First-principles data

Calculations on ordered W0.5Mo0.5 (Cmmm) with GGA-PBE yield a density of states within about 0.2 eV of the Fermi level of 0.549 states/eV per atom and a mean Fermi velocity of 7.567 10⁵ m/s.
Calculations on B2 CdAg (-2.4% uniaxial strain along [111]) with r2SCAN meta-GGA yield a lattice constant a of 3.333 Å, a density of 9.889 g/cm³, a mean distance to the nearest neighbour of 2.826 Å, a shortest distance from Ag to its first shell of neighbours of 2.826 Å, a longest distance from Ag to its first shell of neighbours of 2.906 Å and a mean transverse strain of 0.674 %. In experiments on unstrained CdAg (CsCl type (B2), Pm-3m), a = 3.34 Å.
Calculations on InSbO4 (P21/c) with GGA-PBE yield a volume of 12.7 Å³ per atom.
With GGA-PBEsol, we obtain for PdCuZn2 (Fm-3m) (wavelength: 633, thickness: 10) a least plasma energy over polarisations of 8.98 eV, a ratio of the second-greatest to the greatest of the three principal plasma energies of 1, a reflectance at 633 nm of 92 %, a plasmonic quality −ε1/ε2 at 633 nm of 6.58, a lightness L* of 89 and a redness a* of 6.
With r2SCAN meta-GGA, we obtain for BiAgO2 (P21/m) a density of 7.96 g/cm³, an energy above competing phases of 66 meV/atom and a cohesive energy of 3.51 eV/atom.
With r2SCAN+rVV10, we obtain for SnHfGeS6 (P312) a density of 4.65 g/cm³, an energy above competing phases of 122 meV/atom and a cohesive energy of 4.42 eV/atom.
With GGA-PBEsol, we obtain for HfSiC2 (P3m1) a mean electron mass of 0.34 electron masses.
With GGA-PBEsol, we obtain for omeiite (OsAs2) (Pnnm) a bulk modulus of 186 GPa.
With GGA-PBEsol, we obtain for Co2RuMo (P4/mmm) an elastic Debye temperature of 569.4 K.
Calculations on BeRbPO4 (Pna21) with PBE0 yield a computed least direct gap of 7.75 eV, a density of 3.36 g/cm³ and an energy above competing phases of -80 meV/atom.
Calculations on Na5Al2OsO8 (C2/m) with r2SCAN meta-GGA yield a volume of 10.3 Å³ per atom.
With DFT-LDA, we obtain for Co2AgTa (P4/mmm) a computed band gap of 0.00 eV.